Ca3BiTe4 (I4/mmm) / r²SCAN+rVV10 / total magnetic moment 0.00 μB per formula unit
FeOF (#84) / r²SCAN / total magnetic moment 0.00 μB/formula unit
Ba₂Bi₃ (#71) / PBEsol / magnetic moment 0.00 μB per formula unit
PbPtF₆ (#148) / r²SCAN+rVV10 / magnetic moment per formula unit 0.00 μB
Tm2O2Te (P-3m1) / PBEsol+U (remark: doubtful: the run may have ended in a false, metastable or unconverged electronic or spin state; other calculations of this phase find no net moment) / magnetic moment per formula unit 3.58 μB
Mo6ZnGa5C3 (Cmc21) / r²SCAN / total spin moment 0.00 μB/formula unit
LaTe₃ (#63) / rev-vdW-DF2 / total magnetic moment per formula unit 0.00 μB
Ge4SbAs7 (Pmc21) / r²SCAN+rVV10 / magnetic moment 0.00 μB/formula unit
Sm₄Al₂O₉ (#14) / r²SCAN (remark: 4f moments left out) / total magnetic moment 0.00 μB per formula unit
BaHf₄Se₈ (#166) / r²SCAN+rVV10 / total spin moment 0.00 μB per formula unit
FeCoPd₂ (#225) / r²SCAN (remark: another spin order may be lower) / magnetic moment 5.82 μB per formula unit
ZrTaVMoS₈ (#25) / HSE06+D3(BJ) (remark: another spin order may be lower) / magnetic moment 1.24 μB per formula unit
Fe₅O₅F₃ (#1) / r²SCAN+U / total magnetic moment 13.0 μB per formula unit
V3FeAl2C2 (P3m1) / PBEsol (remark: another spin order may be lower) / total magnetic moment 1.74 μB/formula unit
Y5W2O12 (C2/m) / r²SCAN+U / magnetic moment 1.00 μB/formula unit
NaBaVO₄ (#164) / r²SCAN+U / net magnetic moment 0.00 μB/formula unit
Ba2PdBi4 (Amm2) / r²SCAN / total magnetic moment 0.00 μB per formula unit
Ba₂NiF₆ (#139) / LDA (remark: other calculations of this phase find no net moment) / total magnetic moment per formula unit 2.00 μB
TaMoCo₃Cu (#160) / HSEsol (remark: another spin order may be lower) / magnetic moment 7.78 μB per formula unit
LiAlS₂ (#115) / r²SCANh / magnetic moment 0.00 μB/formula unit
CuReF₆ (#2) / r²SCAN / magnetic moment 0.00 μB per formula unit
In₂SbSe (#123) / r²SCAN / total magnetic moment per formula unit 0.00 μB
W5Si3-type Cr₅Si₃ / MS2 (remark: in its own antiferromagnetic order) / total magnetic moment 0.00 μB/formula unit
Ni2CuGa (I4/mmm) / r²SCAN / magnetic moment 0.00 μB/formula unit